First-principles data

Ca₂Zn₃ in Immm | r2SCAN | wavelength (dip in reflectance): 410 nm | reflectance (dip in reflectance): 49 %
CuSSe₂SrY in Cmcm | r2SCAN | energy above hull: 0.0 meV/atom | cohesive energy: 4.83 eV/atom | density: 5.11 g/cm³
ClH₂NpO₂ in P2₁/m | r2SCAN+U | nearest neighbours (O–H): 0.97 Å | nearest neighbours (Np–O): 2.42 Å | nearest neighbours (H–Cl): 2.55 Å
AuBa₂Cu₂ in R3̄m | PBEsol | lowest optical phonon at the zone centre (negative if imaginary): 28.89 cm⁻¹